DFT results

| formula | space group | functional | result |
|---|---|---|---|
| NbBa<sub>5</sub>N<sub>5</sub> | Pbcm, orthorhombic | r2SCAN | conventional cell volume 977.2 Å³; number of atoms in the cell 44 |
| HfCu<sub>2</sub>S<sub>3</sub> | C2/m, monoclinic | PET-MAD-S 1.6+D3(BJ) (machine-learned potential) | volume of the conventional unit cell 432.5 Å³; number of formula units Z 4 |
| TaCrPt<sub>2</sub>O<sub>8</sub> | Immm, orthorhombic | r²SCAN+U | cell volume (Z = 2) 262.1 Å³ |
| K<sub>2</sub>Se<sub>5</sub> | C2/m, monoclinic | PET-MAD-S 1.6 (machine-learned potential) | conventional cell volume 410.9 Å³; number of formula units Z 2; volume per atom 29.35 Å³ |
| TaSr<sub>3</sub>O<sub>5</sub> | R3, rhombohedral | r2SCAN | conventional cell volume (hexagonal axes) 1327 Å³; number of atoms in the cell 81 |
| ZrHfPb<sub>2</sub>O<sub>6</sub> | Fm-3m, cubic | PBE | unit cell volume 581.4 Å³; number of formula units Z 4 |
| GaNbHfC | P-3m1, trigonal | r²SCAN+SOC | unit cell volume 122.3 Å³; number of formula units Z 2 |
| LaAcNa<sub>2</sub>Se<sub>4</sub> | P2/m, monoclinic | r2SCAN | volume of the unit cell (Z = 1) 237.0 Å³; volume per atom 29.62 Å³ |
| SnSi<sub>2</sub> | P-3m1, trigonal | PBE | conventional cell volume 151.8 Å³; number of formula units Z 2 |
| Zr<sub>2</sub>CN | R3m, rhombohedral | r2SCAN | unit cell volume (hexagonal axes, Z = 3) 189.6 Å³; volume per atom 15.80 Å³ |
| Al<sub>9</sub>PdNiEu | P-6m2, hexagonal | PBEsol | cell volume 213.2 Å³; number of formula units Z 1 |
| Ga<sub>4</sub>Pt | Ccce, orthorhombic | PBEsol | unit-cell volume (20 atoms) 350.6 Å³ |
| W<sub>2</sub>SiN | P4/mmm, tetragonal | PBE | volume of the unit cell (4 atoms) 52.73 Å³ |
| Bi<sub>2</sub>Nb<sub>3</sub>Ti<sub>3</sub> | R32, rhombohedral | SevenNet-0 (machine-learned potential) | unit cell volume (hexagonal axes, Z = 3) 459.1 Å³ |
| ZnMgTe<sub>2</sub> | Pm, monoclinic | LDA | cell volume V 120.4 Å³; number of formula units Z 1; volume per atom 30.10 Å³ |
| Zn<sub>2</sub>Ru<sub>2</sub>LaC | P4/mmm, tetragonal | r2SCAN | volume of the unit cell 94.80 Å³; number of formula units Z 1; volume per atom 15.80 Å³ |